Q: What does r2SCAN+rVV10 give for Ag2PdBr8 (C2/m)?
A: The cell volume V (Z = 2) is 675.0 Å³.

Q: What does r2SCAN give for Sb4O5 (I-4m2)?
A: The cell volume V is 2290 Å³ and the number of atoms in the cell is 108.

Task: estimate the SevenNet-l3i5 (machine-learned potential) result for C1 Hf1 N1 Zr1 (P4/mmm).
Answer: cell volume V (Z = 1) 49.69 Å³

Task: estimate the PBEsol result for the La-Zn-Ga compound La3Zn2Ga (P4/mmm).
Answer: cell volume V 151.4 Å³ and number of formula units Z 1

Task: estimate the EAM (force field) result for the Ni-Cu-Al compound NiCu2Al (F-43m).
Answer: cell volume V 208.0 Å³, number of atoms in the cell 16 and volume per atom 13.00 Å³

Task: estimate the r2SCAN+U result for barium zinc iron oxide (Ba2ZnFeO6) (Fm-3m).
Answer: cell volume V (Z = 4) 506.0 Å³ and volume per atom 12.65 Å³

Task: estimate the PBEsol result for the Sc-Ti-Fe-Re compound ScTiFe2Re2 (Imm2).
Answer: cell volume V 174.6 Å³ and number of atoms in the cell 12

Task: estimate the r2SCAN result for molybdenum phosphide (MoP6) (Cmmm).
Answer: cell volume V (Z = 4) 477.7 Å³

Task: estimate the PBEsol result for yttrium silicide (Y2Si3) (Fdd2).
Answer: cell volume V 753.9 Å³ and number of formula units Z 8

Task: estimate the HSE06 result for As3 Ga1 In3 P1 (P3m1).
Answer: cell volume V 211.1 Å³ and number of atoms in the cell 8

Task: estimate the RPBE+D3 result for indium gallium telluride (InGaTe2) (P6_3mc).
Answer: cell volume V 272.0 Å³ and number of formula units Z 2

Q: What does PBEsol give for Pb6 S2 Se1 Te3 (Pmmm)?
A: The cell volume V (12 atoms) is 363.6 Å³.

Q: What does r2SCAN give for Ir2CoAl (P3m1) (remark: doubtful)?
A: The cell volume V is 53.86 Å³ and the number of atoms in the cell is 4.

Task: estimate the r2SCAN+U result for SnV3O9 (Cc).
Answer: cell volume V (52 atoms) 840.8 Å³

Q: What does r2SCAN give for strontium calcium palladium antimonide (Sr2CaPd4Sb3) (P-4m2)?
A: The cell volume V (Z = 1) is 239.3 Å³.

Q: What does N12 give for cesium potassium chloride (CsK2Cl3) (P-3m1)?
A: The cell volume V (Z = 1) is 208.7 Å³.